Simulation summary

cubic SrO(100) on top of bixbyite Gd2O3(110), lattice match 2 by r2SCAN+rVV10 -> work of separation 1.53 J/m², shortest distance across 2.27 Å, interface dipole -0.508 eV
Lu(OH)2Cl (P21/m), holes by r2SCAN + SOC -> Seebeck coefficient at 900 K (doping 1e+18 per cm³) 772 μV/K, Seebeck coefficient at 900 K (doping 1e+19 per cm³) 574 μV/K, Seebeck coefficient at 900 K (doping 1e+20 per cm³) 377 μV/K, Seebeck coefficient at 900 K (doping 1e+21 per cm³) 196 μV/K
C14H8Se2 (Pbca), at 1 GPa by HSE06+D3 -> calculated band gap 3.25 eV
BaZn4Ga2 (Cmmm) by r2SCAN -> mean Bader charge (Ba) 1.18 e, mean Bader charge (Zn) -0.09 e, mean Bader charge (Ga) -0.41 e
La3Y5S8 (R-3m) by r2SCAN -> reflectance (450 nm) 32 %, reflectance (550 nm) 53 %, reflectance (633 nm) 73 %, reflectance (650 nm) 76 %
Ba2LaMnSe5 (Cmc21) by r2SCAN+rVV10 -> bulk modulus 40 GPa
CuGaSi2AsP3 (P1) by r2SCANh -> net moment 0.00 μB/atom
MgRu2As2 (I4/mmm) by r2SCAN -> elastic constant (C11) 220 GPa, elastic constant (C12) 131 GPa, elastic constant (C13) 84.3 GPa, elastic constant (C33) 202 GPa, elastic constant (C44) 16.8 GPa, elastic constant (C66) 94.9 GPa
ZrVPd6 (P4/mmm) by r2SCAN + SOC -> orbital moments (spins along c, Zr) 0.001 μB
Mn2GeAl (P4/mmm) by PBEsol+SOC -> net moment 0.64 μB/atom
La4Cu6MnS10 (P-1), at 300 K by r2SCAN -> lattice thermal conductivity (a) 0.77 W/(m K), lattice thermal conductivity (b) 0.90 W/(m K), lattice thermal conductivity (c) 0.85 W/(m K)
SrCoSn2 (Cmcm) by r2SCAN -> states at the Fermi level per eV per atom of its element (Sr 4d) 0.24, states at the Fermi level per eV per atom of its element (Co 3d) 0.94, states at the Fermi level per eV per atom of its element (Sn 5s) 0.031, states at the Fermi level per eV per atom of its element (Sn 5p) 0.26